Calculated properties

With r²SCAN, we obtain for Ca2 In6 Mg1 in P6/mmm, No. 191 a main component Vzz of the EFG tensor at Ca of 0.08 ×10²¹ V/m², a Ca quadrupolar asymmetry parameter ηQ of 0.00, a Ca quadrupolar coupling constant CQ (absolute value) of 0.081 MHz, a highest NQR transition frequency for Ca of 0.017 MHz, a main component Vzz of the EFG tensor at Mg of -0.25 ×10²¹ V/m² and a Mg quadrupolar asymmetry parameter ηQ of 0.00.
With r²SCAN+rVV10, we obtain for Cs2SiAs2 in Ibam a main component Vzz of the EFG tensor at As of -16.3 ×10²¹ V/m², an As quadrupolar asymmetry parameter ηQ of 0.97, an As quadrupolar coupling constant CQ (absolute value) of 123 MHz and a highest NQR transition frequency for As of 70.2 MHz.